compound  symmetry  functional  result
V4AlGeC2  P-6m2  r2SCAN, with independent particles  film extinction coefficient at 193 nm 3.04; thin-film refractive index (n) at λ = 193 nm 2.00; thickness needed to block 193 nm light to OD 3 34 nm
La3BiTe2  Cmmm  r2SCAN+rVV10, with independent particles  film extinction coefficient at 193 nm 2.00; thin-film refractive index (n) at λ = 193 nm 1.72
1T-titanium(IV) selenide  -  r2SCAN+D4, with independent particles  film extinction coefficient at 193 nm 1.59; thin-film refractive index (n) at λ = 193 nm 1.02
GeSeS  C2  r2SCAN with the gap of HSE06, with independent particles  film extinction coefficient at 193 nm 1.25; thin-film refractive index (n) at λ = 193 nm 1.98
η6-Cu5Sn4  C2  r2SCAN, with independent particles  film extinction coefficient at 193 nm 2.00; thin-film refractive index (n) at λ = 193 nm 0.85
Ni₃Fe₂(SeO₃)₆·2H₂O  P1̄  r2SCAN+U with the gap of HSE06, with independent particles  film extinction coefficient at 193 nm 0.67; thin-film refractive index (n) at λ = 193 nm 2.40